With DFT (r2SCAN), we obtain for CoRh3Sb4 in Pm an electrons per atom (filled shells, Sb 5p) of 3.2 and a band centre from the Fermi level (filled shells, Sb 5p) of -4.01 eV.

With DFT (r2SCAN), we obtain for Y8CuGe5 in I-4 a site moments (Cu) of 0.05 μB.